## Cs2PuBr4 [I4/mmm]
r2SCAN+rVV10 results
calculated Eg (insulating spin channel): 4.94 eV

## BaMn2P2 [I4/mmm]
PBEsol+U results
frequency of the most intense IR-active phonon: 263 cm^-1
highest infrared intensity among the vibrational modes: 1368 km/mol
summed IR intensity ΣI_IR: 2037 km/mol
highest longitudinal-optic (LO) polar mode frequency: 313 cm^-1

## Zr3Pt4Sb4 [I-42m]
HSE06+SOC results
intrinsic S at 900 K: 1 uV/K

## AcBiOSe2 [P4/nmm]
r2SCAN+rVV10 shifted to the HSE06 gap results
calculated energy difference ΔE (absorption onset minus band gap): 0.00 eV
direct-transition absorption onset at α = 10 × 10⁴ cm⁻¹: 1.41 eV
optical absorption coefficient for vertical transitions at a wavelength of 589 nm: 48 per μm
limiting efficiency of a 0.5-micrometre-thick solar cell based on the direct absorption spectrum: 31.5 %

## Hf2CrAl3 [R-3m]
DFT (r2SCAN) results
bulk modulus K: 123 GPa

## lithium permanganate (LiMnO4) [Cmcm]
hybrid DFT (HSE06) results
calculated lowest direct bandgap: 2.70 eV
calculated SOC-corrected band gap: 2.64 eV

## Ti4ZnIn3 [P4/mmm]
DFT (r2SCAN) results
occupation n_3d per Ti atom: 3.0
EF-referenced center of mass of the occupied Ti 3d partial DOS: -1.43 eV
occupation n_3d per Zn atom: 9.9
EF-referenced center of mass of the occupied Zn 3d partial DOS: -7.36 eV
occupation n_5s per In atom: 1.1
EF-referenced center of mass of the occupied In 5s partial DOS: -6.38 eV

## strontium scandate (SrSc2O4) [Pnma]
DFT (r2SCAN) results
crystallographic density Dx: 4.60 g/cm³
E_compound − E_competing phases: -42 meV per atom
cohesive energy (E_coh): 6.68 eV/atom
measured: density = 4.59 g/cm³

## CuCm2O4 [I4/mmm]
r2SCAN+U results
occupation n_3d per Cu atom: 9.3
EF-referenced center of mass of the occupied Cu 3d partial DOS: -4.65 eV
occupation number n_6d per Cm atom: 1.2
mean energy of the occupied curium 6d states measured from EF: -3.72 eV
occupation number n_5f per Cm atom: 7.1
mean energy of the occupied curium 5f states measured from EF: -1.33 eV

## Sr2YSbO6 [Fm-3m]
DFT (r2SCAN) results
bulk modulus K: 147 GPa

## KCo(SO4)2 [P-1]
r2SCAN+U results
largest spin magnetic moment in an atom-centered sphere: 3.05 Bohr magnetons

## amorphous Al76Mg24 oxide
r2SCAN+rVV10 results
remark: a learned potential made the glass; this method failed its lab check; its conductivities tend to be low
thermal conductivity at 300 K from Allen-Feldman theory: 1.49 W/(m K)
thermal diffusivity a (T = 300 K): 0.605 mm²/s